crystal & space group & system & theory & energy relative to the unstrained cell [meV/atom] & mean in-plane stress, positive in tension [GPa] \\
\hline
AlB2N2P & No. 156 & biaxially strained by -3% in the (0001) plane, cell otherwise fixed & LDA & 28.18 & -16.91 \\